Simulation summary

DFT (PBEsol) run on Np₂Rh₂In (P4/mbm) finished: volume = 19.9 Å³/atom